| Compound | Symmetry | Functional | Remark | Result |
|---|---|---|---|---|
| Pd4GeSi3 | Pm | DFT-PBE | - | volume of the unit cell 123.5 Å³; number of atoms in the cell 8; volume per atom 15.44 Å³ |
| Ti8CN2 | C2/m | DFT-r2SCAN | - | volume of the unit cell (22 atoms) 300.1 Å³; volume per atom 13.64 Å³ |
| LaIrI | P-3m1 | HSE06+D3 | - | volume of the unit cell (6 atoms) 180.7 Å³ |
| Hf2TaS5Te | Cm | rev-vdW-DF2 | - | volume of the unit cell 405.6 Å³; number of atoms in the cell 18; volume per atom 22.53 Å³ |
| Hf3ScTi4As4 | I4mm | DFT-r2SCAN | - | volume of the unit cell 415.5 Å³; number of atoms in the cell 24 |
| Nb-Ga compound NbGa2 | P6/mmm | DFT-PBEsol | - | volume of the unit cell 47.07 Å³; number of atoms in the cell 3 |
| Pb2Sn2S3Te | P-1 | DFT-r2SCAN | - | volume of the unit cell 219.4 Å³; number of atoms in the cell 8 |
| VRuFePt | Pmmm | DFT-r2SCAN | doubtful | volume of the unit cell 54.77 Å³; number of atoms in the cell 4 |
| Mg2Ge3O8 | C2/m | rigid-ion Morse (force field) | - | volume of the unit cell 274.4 Å³; number of atoms in the cell 26 |
| Ca2Be4As3P | Cm | DFT-PBE | - | volume of the unit cell 346.5 Å³; number of formula units Z 2 |
| Cs2BiSbTe4 | C2/m | DFT-PBEsol | - | volume of the unit cell 622.0 Å³; number of formula units Z 2 |
| NaPS2 | C2/c | DFT-r2SCAN | - | volume of the unit cell (16 atoms) 347.6 Å³; volume per atom 21.72 Å³ |